Calculated properties

Within r²SCAN+rVV10, orthorhombic Bi2GeS4(011) surface [Pnma] (terminated by S over BiS) is found to have a displacement of surface sulfur atoms away from the middle of the slab of -0.23 angstrom.